compound; space group; case; measured; method; remark; result
CaCs2O6Pu; Fm-3m, #225; -; -; r2SCAN shifted to the HSE06 gap+SOC; -; "coefficient of direct absorption for 589 nm light 5.8 per μm; ideal PCE at 0.5 μm absorber thickness (direct transitions only) 20.5 %"
AuAgCuZn; F-43m; -; -; DFT-PBEsol; -; "lowest q = 0 optical phonon frequency ν_opt (minus sign if imaginary) 111.9 1/cm; electron-phonon coupling parameter 0.367; electron mean free path at room temperature 14.03 nm"
ZrPt5Si; P4/mmm; Pt migration by the interstitial mechanism, path: the easiest that leads in all three directions; -; r2SCAN on a learned potential's paths; -; 3D migration barrier 4.31 eV
AcPuRb2Te4; P2/m, #10; -; -; r2SCAN+rVV10; -; "energy above the convex hull 7 meV/atom; cohesion energy 4.00 eV atom⁻¹; density ρ 5.86 g/cc"
CsCl-type GeTe; -; -; GeTe (R3m): refractive index = 6; DFT-PBEsol; -; "reflectance (589 nm) 75.65 %; n at 589 nm 2.750; extinction coefficient at 589 nm 5.578; n at 193 nm 0.618; extinction coefficient at 193 nm 2.386"
AlCr4NaO8; F-43m, #216; -; -; r2SCAN+U; -; volume per atom 10 A^3/atom
ordered Sc2Hf0.5Ti0.5N3; C2, #5; -; -; DFT (r2SCAN); -; "modulus of rigidity 183 GPa; modulus of elasticity 436 GPa"
HfSc3Zr4; Pmn2_1, #31; -; -; DFT (r2SCAN); -; "elastic stiffness C44 45.0 GPa; elastic stiffness C55 39.7 GPa; elastic stiffness C66 39.9 GPa"
S7Se3Sn3Ti2; P3m1, #156; -; -; rVV10; -; E_f -0.8 eV atom⁻¹
Cu6ILuO8; Fm-3m, #225; -; -; hybrid DFT (HSE06); -; magnitude of the largest Cu magnetic moment within atomic spheres 0.58 μB
GaIr2Mg4Si; P-6m2, #187; -; -; DFT (r2SCAN); -; DOS at E_F with SOC 0.46 per eV per atom
BaSi2O4(OH)2·2H2O; P21/c; -; refractive index = 1.587 (krauskopfite, at 589 nm, single value); r2SCAN shifted to the HSE06 gap; -; "long-wavelength limit of the optical refractive index n_∞ 1.58; electronic dielectric constant 2.49; n at 589 nm 1.59; optical birefringence (λ → ∞) 0.024; birefringence Δn at 589 nm 0.024; constringence 78"
Pd2Si; P31m, #157; Li atom occupying a Pd lattice site (LiPd) (4-fold site), 1 in 18; -; r2SCAN+rVV10; -; DOS within ~0.4 eV of E_F 0.181 states/eV per atom
B4MnW3; Pmm2, #25; (0 1 0) surface plane, W2B2 termination above WMnB2 and, on the other side, WMnB2 termination above W2B2; -; DFT (r2SCAN); -; "averaged surface energy E_surf 3.80 J/m²; mean tensile surface stress averaged over in-plane directions 3.0 N/m"
O2Te; Fdd2, #43; neutral Te monovacancy (VTe), Te-rich; -; DFT (r2SCAN); -; "defect formation energy (no ionic relaxation) 9.69 eV; ΔM_net 2 μB"
Li2MgPb; Fm-3m, #225; -; -; r2SCAN+rVV10; -; magnetic moment per atom 0.0 μ_B/atom
Ni5Al3; Cmmm; +3% biaxial strain in the (010) plane, other dimensions held; -; DFT (r2SCAN); -; "mean nearest-neighbour (NN) spacing 2.475 Å; minimum first-shell coordination distance d_min of Ni 2.436 Å; longest center-to-vertex distance in the Ni coordination polyhedron 3.004 Å"
Cu3I2O6Te2; C2/m, #12; -; -; r2SCAN+rVV10; -; volume per atom 19 A^3/atom
Cd2Cl3F; C2/m, #12; -; -; r2SCAN+rVV10; -; "V_zz(F) -5.86 ×10²¹ V/m²; asymmetry parameter of the electric field gradient at F 0.19"
Al6LaNi; P4/mmm, #123; -; -; DFT (r2SCAN); -; "position of the reflectivity dip 610 nm; reflectance at the dip 55 %"
CaEuI4; P2/m, #10; -; -; r2SCAN+rVV10; -; "electron mass parallel to the b-axis 0.43 mₑ; electron effective mass at 15° from the normal to the bc plane 0.65 mₑ; electron effective mass along a direction 15° from [001] 1.0 mₑ"
Ni3Pd4; C2/m, #12; -; -; DFT (r2SCAN); -; E_f 0.0 eV atom⁻¹
GaMnSi; P4mm, #99; -; -; DFT (r2SCAN); -; magnetic moment per atom 0.7 μ_B/atom
KNi4O12P3; Pnnm, #58; -; -; r2SCAN+U; -; "energy above the convex hull 6 meV/atom; density ρ 3.91 g/cc"
AgZn2Al3; Cmc21; -; -; DFT (r2SCAN); -; "abs. cross section per particle volume (small sphere in water, 400–700 nm) 6.6 μm²/μm³; abs. cross section per particle volume (small sphere in water, 700–1350 nm) 2.6 μm²/μm³"
C16H6O8Pb2; C2/m, #12; -; -; r2SCAN+rVV10; -; "modulus of rigidity 13.8 GPa; modulus of elasticity 36.5 GPa; Poisson's coefficient ν 0.32; density ρ 3.54 g/cc; bulk modulus B 30.7 GPa; universal anisotropic index 7.5"
LaPS; Pnma, #62; (1 0 1) surface plane, La termination above LaS, from the bulk band edges; -; DFT (r2SCAN); -; valence band maximum below the vacuum level 3.6 eV
YCo2SiC; Cmcm; -; -; DFT (r2SCAN); -; "elastic stiffness C44 70.6 GPa; elastic stiffness C55 131 GPa; elastic stiffness C66 94.5 GPa"
CuPPtS2; Cmc2_1, #36; -; -; HSE06+SOC; -; "undoped conductivity σ along lattice vector a divided by scattering time τ at 600 K 0.0086 ×10¹⁸ per Ω m s; undoped conductivity σ along lattice vector a divided by scattering time τ at 900 K 0.18 ×10¹⁸ per Ω m s; undoped conductivity σ along lattice vector b divided by scattering time τ at 600 K 0.0038 ×10¹⁸ per Ω m s; undoped conductivity σ along lattice vector b divided by scattering time τ at 900 K 0.076 ×10¹⁸ per Ω m s; intrinsic σ/τ along c at 600 K 0.0039 ×10¹⁸ per Ω m s; intrinsic σ/τ along c at 900 K 0.075 ×10¹⁸ per Ω m s"
CuGaSiTe4; I-4; on the lattice of CuInSiTe4; -; DFT-PBEsol; -; "hole eff. mass (directional harmonic avg.) 0.268 mₑ; G_H 18.20 GPa; modulus of elasticity (Hill average) 44.29 GPa; elastic stiffness c11 44.55 GPa; elastic stiffness c12 10.88 GPa"
Sr3Ge2N2; P21/m; -; -; HSE06+SOC; -; "undoped electrical conductivity normalised by relaxation time τ (third principal axis, 300 K) 5.2 ×10¹⁸ per Ω m s; undoped electrical conductivity normalised by relaxation time τ (third principal axis, 600 K) 5.2 ×10¹⁸ per Ω m s; undoped electrical conductivity normalised by relaxation time τ (third principal axis, 900 K) 5.3 ×10¹⁸ per Ω m s"
OZr; P-62m, #189; on the lattice of TiO; -; DFT (r2SCAN); doubtful; room-temperature resistivity 11 uOhm cm